Computed values

| formula | symmetry | functional | result |
|---|---|---|---|
| Fe7Co5Ni2 intermetallic | Cmmm | MACE-MPA-0 (machine-learned potential) | unit-cell volume 327.2 Å³; number of atoms in the cell 28 |
| Hf4Pd15Al intermetallic | P4/mmm | r2SCAN meta-GGA | unit cell volume 310.4 Å³; number of atoms in the cell 20; volume per atom 15.52 Å³ |
| ordered K0.125Na0.875 | Fm-3m | r2SCAN meta-GGA | cell volume V 1337 Å³; number of atoms in the cell 32; volume per atom 41.79 Å³ |
| strontium thallium germanide (SrTlGe) | P3m1 | r2SCAN meta-GGA | unit cell volume (3 atoms) 87.54 Å³ |
| Sr3SSe2 | P-3m1 | PET-MAD-S 1.6 (machine-learned potential) | volume of the conventional unit cell 178.3 Å³; number of formula units Z 1; volume per atom 29.72 Å³ |
| cesium zinc thallium fluoride (CsZnTlF4) | I4mm | GGA-PBEsol | unit cell volume 252.3 Å³; number of atoms in the cell 14 |
| Zr2Ag2In intermetallic | Cmmm | r2SCAN meta-GGA | volume of the unit cell (Z = 2) 200.3 Å³; volume per atom 20.03 Å³ |
| L12 Pt3Sc | Pm-3m | GGA-PBEsol | unit-cell volume 61.78 Å³; number of formula units Z 1 |
| Ni3AgAl6 intermetallic | P-3m1 | GGA-PBE | unit-cell volume (20 atoms) 297.4 Å³ |
| olivine cadmium orthogermanate | - | AM05 | unit-cell volume 385.6 Å³; number of atoms in the cell 28 |
| lanthanum bismuth antimonide (LaBiSb4) | P21/m | r2SCAN meta-GGA | volume of the unit cell 392.4 Å³; number of atoms in the cell 12 |
| AgVI3 | R-3 | r2SCAN+rVV10 | volume of the conventional unit cell (hexagonal axes) 948.6 Å³; number of formula units Z 6 |